Computed values

At the r2SCAN level, the Ga 2p core level of D019 GaTi₃ (reference: gallium, in space group 64) shows a binding energy relative to the Fermi level of 1115.52 eV, a core-level shift (CLS) of -0.88 eV, an initial-state core-level shift of -0.85 eV and a final-state part of the XPS binding energy shift of -0.03 eV.